Simulation summary

Y-Ti-Ni compound YTiNi (space group P4/nmm), carbon interstitial by r2SCAN meta-GGA => binding energy of one added C atom 0.10 eV, volume that one added C atom takes up 4.6 Å³, change of the cell's net moment with one C atom added 0.00 μB